{"formula": "tetragonal Zr5GaSb2", "sg": "I4/mcm", "xc": "DFT-r2SCAN", "calculated fundamental gap including spin–orbit effects [eV]": 0.00}